Simulation summary

Task: estimate the r2SCAN+rVV10 with HSE06 band edges result for the SrMg₂Bi₂(101̄1)/SiGe(110) heterointerface.
Answer: conduction offset (film less substrate) -0.15 eV

Task: estimate the DFT-HSE06 result for the CdGeAs₂(101)/AgGaSe₂(101) heterointerface, coincidence cell 2 (remark: this method missed its lab check).
Answer: conduction offset (film less substrate) -0.56 eV